Computed values

SrPt$_{2}$Zn$_{9}$ (I4$_{1}$/amd) was studied in r²SCAN, where its unscreened Drude plasma energy equals 3.62 eV, its lowest principal unscreened plasma frequency equals 3.54 eV, its lowest-energy plasmon equals 12.18 eV, its LSPR quality factor −ε′/ε″ (λ = 633 nm) equals 0.59, its α$_{s}$ (opaque sample) equals 31 % and its T$_{lum}$ (film thickness 10 nm) equals 26 %.